First-principles data

When Zn₅Ag₂La (Immm) is calculated with r²SCAN, the unscreened plasma energy of free electrons is 5.66 eV, the least unscreened plasma energy over polarisations is 4.55 eV, the lowest plasmon is 11.62 eV, the plasmonic quality −ε1/ε2 at 633 nm is 0.91, the sunlight absorbed by an opaque piece is 28 % and the daylight through a 10 nm film is 27 %.
We ran r2SCAN+rVV10 on BL PbAs₂Te₄ (remark: this method failed a lab check: work of separation) and found that its work of separation is 0.34 J/m².